First-principles data

According to r2SCAN+rVV10, monoclinic rubidium potassium molybdenum sulfide (RbK2MoS4) (space group C2) has a ΔE_f of -1.15 eV/atom.

According to r²SCAN, monoclinic Ge2HfO16ThZr4 (space group P2) has a ΔE_f of -3.31 eV/atom.

At the r²SCAN level, monoclinic lanthanum orthotantalate (LaTaO4) (space group P2_1) shows a ΔE_f of -3.52 eV/atom.

According to PBEsol, hexagonal vanadium disilicide has a ΔE_f of -0.59 eV/atom. When it is measured, the formation enthalpy is -125.6 kJ/mol, or -0.4339 eV/atom (hexagonal).

At the r²SCAN level, orthorhombic lead aluminum tin sulfide (Pb2AlSnS5) (space group Cmc2_1) shows a ΔE_f of -0.75 eV/atom.

According to PET-OMAD-S (machine-learned potential), cubic caesium germanium bromide has a ΔE_f of -1.24 eV/atom.

At the r2SCAN+rVV10 level, trigonal Ac2S2Te (space group P-3m1) shows a ΔE_f of -2.38 eV/atom.

At the GAM level, MnRh3O8 (space group R-3m) (remark: doubtful: it includes the strain energy of another functional's geometry) shows a ΔE_f of -0.51 eV/atom.

According to r²SCAN, Mg2Zn16Ga (space group R3m) has a ΔE_f of -0.01 eV/atom.

According to r2SCAN+U, monoclinic Ag3F6I2U (space group C2/m) has a ΔE_f of -2.17 eV/atom.

According to MACE-MPA-0 (machine-learned potential), orthorhombic Nb-Au compound NbAu (space group Cmme) has a ΔE_f of -0.13 eV/atom.

At the r2SCAN+rVV10 level, hexagonal rubidium mercury antimonide (RbHgSb) (space group P6_3/mmc) shows a ΔE_f of -0.46 eV/atom.

According to r²SCAN, tetragonal Y-Mg-Au compound YMg4Au5 (space group P4/mmm) has a ΔE_f of -0.67 eV/atom.

At the r²SCAN level, ReO3-type aluminum trifluoride shows a ΔE_f of -3.86 eV/atom. When AlF3 (hexagonal, R-3c) is measured, the formation enthalpy is -1510.4 kJ/mol (298 K).

According to r²SCAN, orthorhombic Al3Cu2PdSc2Zr (space group Amm2) has a ΔE_f of -0.60 eV/atom.

At the r2SCAN+U level, rhombohedral Fe4Mo5Na9O28P (space group R3m) shows a ΔE_f of -2.06 eV/atom.

At the r2SCANh level, orthorhombic potassium iridium oxide (K24Ir8O33) (space group Fmm2) shows a ΔE_f of -1.34 eV/atom.

At the r²SCAN level, rhombohedral palladium thallium selenide (Pd3Tl2Se2) (space group R-3m) shows a ΔE_f of -0.40 eV/atom.

According to r2SCAN+rVV10, triclinic BGaO6Sn2 (space group P-1) has a ΔE_f of -2.03 eV/atom.

According to r²SCAN, hexagonal AsC2Hf3 (space group P6_3/mmc) has a ΔE_f of -1.11 eV/atom.

At the LDA level, TiMn2S6 (space group P-3m1) (remark: doubtful: it includes the strain energy of another functional's geometry) shows a ΔE_f of -0.85 eV/atom.

According to r²SCAN, triclinic copper tungsten molybdenum oxide (Cu2WMoO8) (space group P1) has a ΔE_f of -1.72 eV/atom.

At the BLYP level, cubic Zr-Ag-Ga compound Zr6AgGa (space group Pm-3) shows a ΔE_f of -0.16 eV/atom.

At the r2SCAN+rVV10 level, GaPSe4 (space group C2/c) shows a ΔE_f of -0.31 eV/atom.